## BiO<sub>6</sub>SbSn (space group P312)
r²SCAN shifted to the HSE06 gap results
refractive index at long wavelengths: 2.10
electronic permittivity: 4.39
refractive index at 589 nm: 2.16
birefringence at long wavelengths: 0.023
birefringence at 589 nm: 0.018
Abbe number: 23

## Pt<sub>2</sub>TiZn (space group I4/mmm)
r2SCAN meta-GGA results
states at Fermi level with spin-orbit coupling: 0.14 per eV per atom
cohesive energy with spin-orbit coupling: 4.99 eV/atom

## FeO<sub>6</sub>RuSr<sub>2</sub> (space group Fm-3m)
r²SCAN+U results
energy above hull: 0.0 meV/atom
density: 5.87 g/cm³

## amorphous Co73B20Zr7
r2SCAN meta-GGA results
remark: a learned potential made the glass
density: 8.167 g/cm³
formation energy: -0.040 eV/atom

## Cd<sub>3</sub>O<sub>5</sub>Si (space group P4/nmm)
r2SCAN meta-GGA results
mean phonon frequency (Cd): 122 cm-1
mean phonon frequency (Si): 581 cm-1
mean phonon frequency (O): 440 cm-1

## Ga<sub>4</sub>MgPt<sub>2</sub>Y (space group Amm2)
r2SCAN meta-GGA results
nearest neighbours (Pt–Ga): 2.57 Å
nearest neighbours (Mg–Pt): 2.79 Å
nearest neighbours (Y–Pt): 2.81 Å

## Bi<sub>2</sub>PSn<sub>4</sub> (space group R-3m)
MACE-MPA-0 (machine-learned potential) results
remark: without LO-TO splitting
top optical phonon: 154 cm-1

## B<sub>3</sub>O<sub>6</sub>Sb (space group P2<sub>1</sub>2<sub>1</sub>2<sub>1</sub>)
r²SCAN+rVV10 results
density: 3.15 g/cm³
energy above competing phases: 70 meV/atom
cohesive energy: 6.13 eV/atom

## IrN<sub>2</sub> (space group P2<sub>1</sub>/c), hydrogen in an interstitial position
the study of a defect in HSE06 (with r²SCAN's lattice and size correction) results
defect's donor level by HSE06, below the conduction-band bottom: 0.32 eV
defect's deepest level by HSE06, from the nearer band edge: 0.32 eV
formation energy of interstitial H⁺ at the valence-band top, from H2 gas, by HSE06: 1.70 eV

## AlO<sub>4</sub>Rb<sub>2</sub>Tl (space group I-4)
r2SCAN meta-GGA results
volume: 17.7 Å³/atom

## AgF<sub>8</sub>Fr<sub>2</sub> (space group I4/mmm)
HSE06 hybrid DFT results
calculated least direct gap: 2.36 eV
calculated band gap with spin-orbit coupling: 2.36 eV

## CrFe<sub>2</sub>Pt (space group P4/mmm)
r2SCAN meta-GGA results
states at the Fermi level: 0.36 per eV per atom